* NdNiB5O10 (P21/c), (10-2) facet, outermost layer O, subsurface Nd, from the bulk band edges: r2SCAN+U (remark: 4f levels left out) surface electron affinity χ 2.12 eV
* AlN (P42/mnm), (001) facet, outermost layer AlN, subsurface AlN, from the bulk band edges: r²SCAN surface electron affinity χ 1.64 eV; vs measured: AlN (wurtzite, P63mc): surface electron affinity = 1.9 eV (298 K)
* Fr2NaAsBr6 (Fm-3m), (110) surface, 11.7 Å film: HSE06 surface electron affinity χ 3.41 eV
* Cs2KNiF6 (Fm-3m), (110) facet, thickness t = 6.3 Å: r²SCAN surface electron affinity χ 4.42 eV
* WMoS4 (Cmm2), (010) facet, outermost layer 2 S, subsurface WMo, from the bulk band edges: r2SCAN+rVV10 surface electron affinity χ 4.36 eV
* Cd4Te2SeS (I-42m), (001) facet, outermost layer half a layer of Cd, subsurface SeS, from the bulk band edges: r2SCAN+rVV10 surface electron affinity χ 4.60 eV
* Sr5As2OS (P4/mmm), (001) facet, outermost layer Sr, subsurface As, from the bulk band edges: r2SCAN+rVV10 surface electron affinity χ 1.78 eV
* Ba3SrTi4O12 (I4mm), (110) facet, outermost layer half a layer of O, subsurface BaSrTi2O2, from the bulk band edges: HSE06 surface electron affinity χ 3.54 eV
* YI3, ultrathin sheet, keeping the NpI3 lattice: r²SCAN electron affinity χ 3.63 eV
* ScTe4, (100)-oriented slab, roughly 13 angstroms thick: r²SCAN electron affinity χ 4.76 eV
* Pb3P2S8 (P213), (110) facet, outermost layer half a layer of Pb2S4, subsurface S, from the bulk band edges: HSE06 surface electron affinity χ 3.39 eV
* La2MoO5 (I4/m), (101) surface, ending in O over La, from the bulk band edges: r2SCAN+U surface electron affinity χ 2.78 eV